Simulation summary

compound	symmetry	method	remark	result
LaZnSi	P$\bar{6}$m2, hexagonal	LDA	-	volume of the unit cell (Z = 1) 63.84 Å³
CsNdO$_{2}$	P6$_{3}$/mmc, hexagonal	r2SCAN+rVV10	-	unit cell volume (8 atoms) 159.5 Å³
rock-salt KBr	Fm-3m	HSE06	-	cell volume 293.7 Å³; number of atoms in the cell 8
Pd$_{7}$SnGe$_{2}$	I4/mmm, tetragonal	PET-MAD-S 1.6 (machine-learned potential)	-	volume of the unit cell 323.4 Å³; number of atoms in the cell 20
Bi$_{2}$Sb$_{2}$Se$_{3}$Te$_{3}$	Cm, monoclinic	PBE+D3(BJ)	-	volume of the unit cell 597.1 Å³; number of formula units Z 2
HfSi$_{2}$N$_{4}$	I$\bar{4}$2d, tetragonal	GFN1-xTB (tight binding)	doubtful: it relaxed to a cell whose proportions differ from the given one's by over 8%	unit-cell volume (28 atoms) 323.6 Å³
Mg8MoCd8Sn15As32	P-4	r2SCAN+rVV10	-	unit cell volume 1759 Å³; number of formula units Z 1
C5H6N4S	P21	r2SCAN+D3(BJ)	-	conventional cell volume 664.2 Å³; number of formula units Z 4
MgAs$_{2}$O$_{6}$	C2/m, monoclinic	MACE-MPA-0 (machine-learned potential)	-	cell volume (18 atoms) 233.1 Å³
LiCu$_{3}$Ru$_{2}$O$_{6}$	C2/m, monoclinic	r2SCAN	-	unit cell volume 265.4 Å³; number of formula units Z 2
NbWS$_{2}$Se$_{2}$	P3m1, trigonal	LDA	-	unit cell volume (Z = 2) 228.8 Å³; volume per atom 19.06 Å³
Ca$_{2}$IrPtN	P4/mmm, tetragonal	r2SCAN	-	unit cell volume 92.75 Å³; number of atoms in the cell 5